TlAgPuCl6 [P-31c, #163]
functional: r²SCAN+rVV10
separation of the two highest valence bands in the VBM spin channel: 0.04 eV

Np2ZrS6 [C2/m, #12]
functional: r²SCAN+rVV10
separation of the two highest valence bands in the VBM spin channel: 0.00 eV

K2SrFeO4 [I-4]
functional: r²SCAN+U
separation of the two highest valence bands in the VBM spin channel: 0.00 eV

Rb3NpSb3Se8 [R-3m, #166]
functional: r²SCAN+rVV10
separation of the two highest valence bands in the VBM spin channel: 0.17 eV

Rb2LiCeI6 [Fm-3m, #225]
functional: r²SCAN+U
separation of the two highest valence bands in the VBM spin channel: 0.44 eV
splitting between the highest spin-up and highest spin-down valence states: 0.45 eV

CaPaUS6 [P-31c, #163]
functional: r²SCAN+rVV10
separation of the two highest valence bands in the VBM spin channel: 0.00 eV
splitting between the highest spin-up and highest spin-down valence states: 0.43 eV

K3ReCl7 [Cm, #8]
functional: r²SCAN+rVV10
separation of the two highest valence bands in the VBM spin channel: 0.04 eV

KCr3S3 [P6_3/m, #176]
functional: r2SCAN meta-GGA
separation of the two highest valence bands in the VBM spin channel: 0.00 eV

Rb3Ag2NpBr9 [P-3m1, #164]
functional: r²SCAN+rVV10
separation of the two highest valence bands in the VBM spin channel: 0.00 eV

LiMn2(PO4)2·2H2O [P1, #1]
functional: r²SCAN+U
separation of the two highest valence bands in the VBM spin channel: 0.57 eV

CsUBr6 [R-3m, #166]
functional: r²SCAN+U
separation of the two highest valence bands in the VBM spin channel: 0.28 eV

FeAu3O6 [C2/m, #12]
functional: r²SCAN+U
separation of the two highest valence bands in the VBM spin channel: 0.10 eV

Mn2AtBr3 [P-3m1]
functional: r²SCAN+U+rVV10
separation of the two highest valence bands in the VBM spin channel: 0.00 eV

BaLaMnNbO6 [P1, #1]
functional: r²SCAN+U
separation of the two highest valence bands in the VBM spin channel: 0.10 eV

Cs2BeCrS4 [Fddd, #70]
functional: r²SCAN+rVV10
separation of the two highest valence bands in the VBM spin channel: 0.02 eV

Ag2Sc2PaS6 [C2/m, #12]
functional: r2SCAN meta-GGA
separation of the two highest valence bands in the VBM spin channel: 1.57 eV